First-principles data

Within DFT-r2SCAN, CsY3Ru8Ge4Si2As2 in P4/mmm is found to have a unit-cell volume (20 atoms) of 383.8 Å³.

Mg4BeCdTe6 in Cm was studied in DFT-r2SCAN, where its unit-cell volume equals 766.3 Å³, its number of atoms in the cell equals 24 and its volume per atom equals 31.93 Å³.

Within r2SCAN+rVV10, CsAuTeSe2 in C2/m is found to have a unit-cell volume (20 atoms) of 665.4 Å³ and a volume per atom of 33.27 Å³.

Within PET-OMat-S (machine-learned potential), HfTaAg in P4/nmm is found to have a unit-cell volume (6 atoms) of 114.8 Å³.